First-principles data

We ran PBEsol on a neutral Cu vacancy in Mg4PtCu (I422) (48-atom cell) and found that its density of states N(E) averaged over approximately E_F ± 0.4 eV is 0.390 states/eV per atom. We ran r²SCAN + spin-orbit coupling on holes in K3Ag3As2 (R-3m) and found that its thermoelectric power at room temperature and a carrier density of 1e+18 cm⁻³ is 463 μV/K, its thermoelectric power at room temperature and a carrier density of 1e+19 cm⁻³ is 273 μV/K, its thermoelectric power at room temperature and a carrier density of 1e+20 cm⁻³ is 133 μV/K and its thermoelectric power at room temperature and a carrier density of 1e+21 cm⁻³ is 69 μV/K.